Compound, Space group, Functional, Lowest photon energy with direct absorption coefficient α_dir ≥ 1 μm⁻¹ [eV], Calculated excess of the optical onset over the energy gap [eV], Lowest photon energy with direct absorption coefficient α_dir ≥ 10 μm⁻¹ [eV], Direct absorption coefficient at 589 nm [per μm], η_max of an ideal 0.5 μm thick solar cell (direct transitions only) [%]
monoclinic LiPdF4, P21/c, r²SCAN shifted to the HSE06 gap, 2.89, 0.08, 3.03, 0.00, 5.7
LaAsO3, P21/m, r²SCAN shifted to the HSE06 gap, 4.13, 0.15, 4.96, 0.00, 0.0
monoclinic C7H5O2I, P21, r²SCAN+rVV10 shifted to the HSE06 gap, 3.05, 0.05, 3.06, 0.00, 4.0
trigonal Ba4Ta2O9, P-3c1, r²SCAN shifted to the HSE06 gap, 5.43, 0.22, 6.07, 0.00, 0.0
trigonal RbAgZrCl6, P-31c, r²SCAN+rVV10 shifted to the HSE06 gap, 3.84, 0.00, 3.96, 0.00, 0.2
Ca2CoTeO6, P21/c, r²SCAN+U shifted to the HSE06 gap, 4.31, 0.70, 4.91, 0.00, 0.0
AgC4N3, Ima2, r²SCAN+rVV10 shifted to the HSE06 gap, 4.72, 0.05, 4.83, 0.00, 0.0
LiCaAlF6, P-31c, r²SCAN shifted to the HSE06 gap, 10.39, 0.18, 10.83, 0.00, 0.0